Simulation summary

alpha-Zr₂N₂S(10-10) slab, top layer a half-occupied layer of S, then ZrN, from the bulk band edges by HSE06 => CBM depth below vacuum 4.7 eV
TaNb₂MoS₈ [P-6m2, #187], +4.5% axial strain in the [1-100] direction by MS-B86bl => density of states within about 0.4 eV of the Fermi energy 0.513 states/eV per atom
NbPd3Se4 [P-43m] by r²SCAN+rVV10 => volume-normalised absorption cross-section of a small spherical particle in water over 400–700 nm 16 μm²/μm³, volume-normalised absorption cross-section of a small spherical particle in water over 700–1350 nm 13 μm²/μm³
Sc₄TiNi₅ [P4/mmm, #123] by r2SCAN => net magnetization 0.0 μ_B/atom
Ac₃CoMn₂O₉ [P-3m1, #164] by HSE06 => size of the largest magnetic moment inside any manganese atomic sphere 3.19 Bohr magnetons, size of the largest magnetic moment inside any cobalt atomic sphere 2.47 Bohr magnetons
Ga₇AlAs₈ [F-43m, #216], As-on-Ga antisite defect, 4a (0, 0, 0) by r²SCAN with HSE06 band edges (remark: further charges may be stable) => number of unpaired electrons per defect of charge +2 0.00, number of unpaired electrons per defect of charge +1 1, number of unpaired electrons per defect of charge 0 0.00
Na₂FeS₂ [Ibam, #72] by r2SCAN => electron m* (∥ c) 1.4 m₀, electron effective mass along the b axis 6.7 m₀, electron effective mass along [100] 20 m₀
Sb₂Te₂S [R-3m, #166], interstitial H by HSE06 => trap level Et − Ev (+1/0) 0.46 eV, trap depth Ec − Et (+1/0) 0.00 eV